Computed values

[hybrid DFT (HSE06)] AgAuSe [Cmcm, No. 63]: computed smallest valence-to-conduction band separation at the same k-point = 1.18 eV, bandgap calculated with spin–orbit coupling (SOC) = 1.11 eV, computed minimum vertical band gap in the presence of SOC = 1.14 eV
[DFT (r2SCAN)] Mn [C2/m]: C11 = 151 GPa, C12 = 81.2 GPa, C13 = 23.1 GPa, C22 = 94.6 GPa, C23 = 12.7 GPa, C33 = 194 GPa
[hybrid DFT (HSE06)] K3Ag3As2 [R-3m, No. 166], arsenic-site vacancy (V_As): transition level ε(1+/0) measured from the VBM = 1.52 eV, transition level ε(1+/0) measured down from the CBM = 0.11 eV
[r2SCAN+rVV10] Na4Br3Cl [Pm-3m, No. 221]: V_zz at the Br nucleus = -0.26 ×10²¹ V/m², EFG asymmetry parameter η at the Br site = 0.00, Br quadrupolar coupling constant C_Q (absolute value) = 1.91 MHz, highest pure quadrupole resonance frequency of bromine = 0.953 MHz, V_zz at the Cl nucleus = 0.00 ×10²¹ V/m²
[r2SCAN+rVV10] C2H2N8O3Pb [C2/c]: band gap pressure coefficient = -23.8 meV/GPa, computed hydrostatic deformation potential of the gap (dE_g/dlnV) = 1.06 eV, computed volume deformation potential of the minimum direct band gap = 0.72 eV, K = 44.6 GPa
[r2SCAN + spin-orbit coupling] C28H32NiP2S2 [P-1, No. 2]: VB spin splitting = 0.00 meV, spin-splitting parameter α of the valence band = 0.00 eV Å, conduction-electron spin splitting = 0.00 meV, spin-splitting parameter α of the conduction band = 0.00 eV Å
[r2SCAN + spin-orbit coupling] C18H17NO [P-1, No. 2]: VB spin splitting = 0.00 meV, spin-splitting parameter α of the valence band = 0.00 eV Å, conduction-electron spin splitting = 0.00 meV, spin-splitting parameter α of the conduction band = 0.00 eV Å
[DFT (r2SCAN)] Ni12SiSb3 [P4/mmm]: bulk modulus B = 197 GPa
[r2SCAN+rVV10] K4OBrCl [Cmcm, No. 63]: average volume per atom = 29.4 Å³ per atom
[r2SCAN+rVV10] C7H15ClN2O [P2_1, No. 4]: hull distance = 179 meV/atom, E_coh per atom = 4.19 eV atom⁻¹, density ρ = 1.27 g/cm^3
[DFT (r2SCAN)] Ag2AuIn [F-43m, No. 216]: average volume per atom = 18.4 Å³ per atom
[DFT (r2SCAN)] Sr7YbIr2O12 [R32, No. 155]: electronic density of states at the Fermi level N(E_F) = 0.39 per eV per atom
[r2SCAN+rVV10] Cs2Pb2NpS6 [C2/m]: hull distance = 62 meV/atom, E_coh per atom = 3.98 eV atom⁻¹, density ρ = 5.17 g/cm^3, formation energy per atom including spin-orbit coupling = -1.121 eV atom⁻¹
[DFT (r2SCAN)] InSnO2 [R-3m]: CIELAB lightness L* = 82, CIELAB red-green coordinate a* = -1, CIE 1976 b* coordinate = 15, CIELAB chroma C* = 15
[HSE06 + spin-orbit coupling] interface of Al0.375Ga0.625P with Al0.5Ga0.5P, strained to Al0.5Ga0.5P (110): ΔE_c (Al0.5Ga0.5P relative to Al0.375Ga0.625P) = -0.079 eV, ΔE_v (Al0.375Ga0.625P relative to Al0.5Ga0.5P) = 0.076 eV, computed energy gap of Al0.375Ga0.625P = 2.233 eV, computed energy gap of Al0.5Ga0.5P = 2.229 eV
[hybrid DFT (HSE06)] Ba3MnVO8 [R-3m, No. 166], chemically disordered alloy: computed bandgap energy = 3.73 eV